DFT results

1. Fe2Al [I4/mmm, #139]: phonons alone in PBEsol, with the spins held in order, at 300 K phonon-limited electrical resistivity at 300 K 20.01 μΩ-cm, electron mean free path due to electron-phonon scattering at 300 K 5.7 nm